Simulation summary

r2SCAN predicts that Ti5VRu6 (space group Immm) has a plasma frequency ω_p of 4.06 eV, a v_F,rms of 5.33 ×10⁵ m/s, a figure of merit ρ_0λ of 16.7 ×10⁻¹⁶ Ω m², a plasma frequency along the direction where it is lowest of 3.86 eV, a maximum Drude plasma frequency of 4.27 eV and a ρλ product along the best axis of 14.7 ×10⁻¹⁶ Ω m².

r2SCAN gives MgCuAg2 (space group Fm-3m, #225) a plasma frequency ω_p of 8.95 eV, a v_F,rms of 12.9 ×10⁵ m/s and a figure of merit ρ_0λ of 8.04 ×10⁻¹⁶ Ω m².

r2SCAN predicts that NiPt3 (space group R-3m, #166) has a plasma frequency ω_p of 7.11 eV, a v_F,rms of 5.99 ×10⁵ m/s, a figure of merit ρ_0λ of 6.73 ×10⁻¹⁶ Ω m², a plasma frequency along the direction where it is lowest of 4.31 eV, a maximum Drude plasma frequency of 8.16 eV and a ρλ product along the best axis of 5.22 ×10⁻¹⁶ Ω m².

r²SCAN+rVV10 gives BaN (space group C2/m) a plasma frequency ω_p of 2.58 eV, a v_F,rms of 3.35 ×10⁵ m/s, a figure of merit ρ_0λ of 26.3 ×10⁻¹⁶ Ω m², a plasma frequency along the direction where it is lowest of 1.07 eV, a maximum Drude plasma frequency of 3.66 eV and a ρλ product along the best axis of 13.2 ×10⁻¹⁶ Ω m².

r2SCAN gives Sc7Rh3 (space group P6_3mc, #186) a plasma frequency ω_p of 1.13 eV, a v_F,rms of 1.33 ×10⁵ m/s, a figure of merit ρ_0λ of 55.8 ×10⁻¹⁶ Ω m², a plasma frequency along the direction where it is lowest of 1.06 eV, a maximum Drude plasma frequency of 1.27 eV and a ρλ product along the best axis of 44.0 ×10⁻¹⁶ Ω m².

r2SCAN gives Nb10Si6C (space group P-31m) a plasma frequency ω_p of 3.35 eV, a v_F,rms of 3.65 ×10⁵ m/s, a figure of merit ρ_0λ of 16.9 ×10⁻¹⁶ Ω m², a plasma frequency along the direction where it is lowest of 3.34 eV, a maximum Drude plasma frequency of 3.36 eV and a ρλ product along the best axis of 16.9 ×10⁻¹⁶ Ω m².

r2SCAN gives HfCu6Zn5 (space group Cmmm, #65) a plasma frequency ω_p of 4.85 eV, a v_F,rms of 7.02 ×10⁵ m/s, a figure of merit ρ_0λ of 15.8 ×10⁻¹⁶ Ω m², a plasma frequency along the direction where it is lowest of 3.70 eV, a maximum Drude plasma frequency of 5.76 eV and a ρλ product along the best axis of 10.8 ×10⁻¹⁶ Ω m².

r²SCAN+rVV10 predicts that Sr2Ag3InSb4 (space group P-4m2, #115) has a plasma frequency ω_p of 4.70 eV, a v_F,rms of 11.1 ×10⁵ m/s, a figure of merit ρ_0λ of 25.5 ×10⁻¹⁶ Ω m², a plasma frequency along the direction where it is lowest of 0.52 eV, a maximum Drude plasma frequency of 5.75 eV and a ρλ product along the best axis of 17.1 ×10⁻¹⁶ Ω m².

r2SCAN gives LaCuGe (space group P6_3/mmc, #194) a plasma frequency ω_p of 1.86 eV, a v_F,rms of 3.85 ×10⁵ m/s, a figure of merit ρ_0λ of 62.3 ×10⁻¹⁶ Ω m², a plasma frequency along the direction where it is lowest of 1.03 eV, a maximum Drude plasma frequency of 2.16 eV and a ρλ product along the best axis of 48.1 ×10⁻¹⁶ Ω m².

r2SCAN gives La2Ni2Ag3 (space group C2/m, #12) a plasma frequency ω_p of 3.22 eV, a v_F,rms of 4.16 ×10⁵ m/s, a figure of merit ρ_0λ of 20.8 ×10⁻¹⁶ Ω m², a plasma frequency along the direction where it is lowest of 2.45 eV, a maximum Drude plasma frequency of 3.84 eV and a ρλ product along the best axis of 15.5 ×10⁻¹⁶ Ω m².

r2SCAN gives LaMg7Cu5 (space group Imm2, #44) a plasma frequency ω_p of 3.65 eV, a v_F,rms of 4.33 ×10⁵ m/s, a figure of merit ρ_0λ of 17.3 ×10⁻¹⁶ Ω m², a plasma frequency along the direction where it is lowest of 3.42 eV, a maximum Drude plasma frequency of 3.93 eV and a ρλ product along the best axis of 15.5 ×10⁻¹⁶ Ω m².

r2SCAN gives LiAg2NpS4 (space group P2/m, #10) a plasma frequency ω_p of 0.35 eV, a v_F,rms of 1.49 ×10⁵ m/s, a figure of merit ρ_0λ of 678 ×10⁻¹⁶ Ω m², a plasma frequency along the direction where it is lowest of 0.25 eV, a maximum Drude plasma frequency of 0.48 eV and a ρλ product along the best axis of 386 ×10⁻¹⁶ Ω m².

r2SCAN predicts that UNpNiOs (space group F-43m, #216) has a plasma frequency ω_p of 1.50 eV, a v_F,rms of 1.46 ×10⁵ m/s and a figure of merit ρ_0λ of 33.8 ×10⁻¹⁶ Ω m².

r2SCAN gives Au8Al (space group I4/mmm, #139) a plasma frequency ω_p of 7.20 eV, a v_F,rms of 10.8 ×10⁵ m/s, a figure of merit ρ_0λ of 10.7 ×10⁻¹⁶ Ω m², a plasma frequency along the direction where it is lowest of 7.07 eV, a maximum Drude plasma frequency of 7.46 eV and a ρλ product along the best axis of 9.88 ×10⁻¹⁶ Ω m².

r2SCAN gives Pd2Pt4Cu3 (space group P3m1, #156) a plasma frequency ω_p of 6.76 eV, a v_F,rms of 5.45 ×10⁵ m/s, a figure of merit ρ_0λ of 6.84 ×10⁻¹⁶ Ω m², a plasma frequency along the direction where it is lowest of 3.97 eV, a maximum Drude plasma frequency of 7.78 eV and a ρλ product along the best axis of 5.39 ×10⁻¹⁶ Ω m².

r2SCAN predicts that B20 PtAl (space group P213) has a plasma frequency ω_p of 2.91 eV, a v_F,rms of 5.85 ×10⁵ m/s and a figure of merit ρ_0λ of 37.0 ×10⁻¹⁶ Ω m².

r2SCAN predicts that TaNb5Ir2 (space group P-4m2) has a plasma frequency ω_p of 4.02 eV, a v_F,rms of 4.65 ×10⁵ m/s, a figure of merit ρ_0λ of 15.0 ×10⁻¹⁶ Ω m², a plasma frequency along the direction where it is lowest of 3.99 eV, a maximum Drude plasma frequency of 4.04 eV and a ρλ product along the best axis of 14.7 ×10⁻¹⁶ Ω m².

r2SCAN predicts that LaMgZnGe2 (space group I-4m2, #119) has a plasma frequency ω_p of 4.76 eV, a v_F,rms of 6.75 ×10⁵ m/s, a figure of merit ρ_0λ of 15.7 ×10⁻¹⁶ Ω m², a plasma frequency along the direction where it is lowest of 3.45 eV, a maximum Drude plasma frequency of 6.64 eV and a ρλ product along the best axis of 8.66 ×10⁻¹⁶ Ω m².

r2SCAN predicts that CsCa(CO3)2 (space group C2/c) has a plasma frequency ω_p of 0.50 eV, a v_F,rms of 0.54 ×10⁵ m/s, a figure of merit ρ_0λ of 112 ×10⁻¹⁶ Ω m², a plasma frequency along the direction where it is lowest of 0.33 eV, a maximum Drude plasma frequency of 0.58 eV and a ρλ product along the best axis of 83.9 ×10⁻¹⁶ Ω m².

r2SCAN predicts that YScZn (space group I4mm, #107) has a plasma frequency ω_p of 2.42 eV, a v_F,rms of 2.48 ×10⁵ m/s, a figure of merit ρ_0λ of 22.3 ×10⁻¹⁶ Ω m², a plasma frequency along the direction where it is lowest of 2.01 eV, a maximum Drude plasma frequency of 2.59 eV and a ρλ product along the best axis of 19.9 ×10⁻¹⁶ Ω m².

r2SCAN gives PbYb2AlF9 (space group P-1) a plasma frequency ω_p of 0.28 eV, a v_F,rms of 0.16 ×10⁵ m/s, a figure of merit ρ_0λ of 179 ×10⁻¹⁶ Ω m², a plasma frequency along the direction where it is lowest of 0.04 eV, a maximum Drude plasma frequency of 0.40 eV and a ρλ product along the best axis of 113 ×10⁻¹⁶ Ω m².

r2SCAN gives Y2Ir4AlGe3 (space group P-4m2) a plasma frequency ω_p of 3.91 eV, a v_F,rms of 4.08 ×10⁵ m/s, a figure of merit ρ_0λ of 14.8 ×10⁻¹⁶ Ω m², a plasma frequency along the direction where it is lowest of 2.89 eV, a maximum Drude plasma frequency of 4.33 eV and a ρλ product along the best axis of 12.8 ×10⁻¹⁶ Ω m².

r2SCAN gives Ba3PtIn (space group C2/m, #12) a plasma frequency ω_p of 1.97 eV, a v_F,rms of 3.02 ×10⁵ m/s, a figure of merit ρ_0λ of 43.2 ×10⁻¹⁶ Ω m², a plasma frequency along the direction where it is lowest of 1.56 eV, a maximum Drude plasma frequency of 2.40 eV and a ρλ product along the best axis of 33.0 ×10⁻¹⁶ Ω m².

r2SCAN gives LaYNi2Al4 (space group Amm2, #38) a plasma frequency ω_p of 3.59 eV, a v_F,rms of 4.46 ×10⁵ m/s, a figure of merit ρ_0λ of 18.4 ×10⁻¹⁶ Ω m², a plasma frequency along the direction where it is lowest of 2.85 eV, a maximum Drude plasma frequency of 4.24 eV and a ρλ product along the best axis of 13.3 ×10⁻¹⁶ Ω m².